First-principles data

When KLiNp2Cl8 (P-1, triclinic) is calculated with r2SCAN+U, the saturation magnetisation μ_0M_s is 0.26 T.
We ran r2SCAN+rVV10 on SrPuBr4 (R-3m) and found that its saturation magnetisation μ_0M_s is 0.36 T.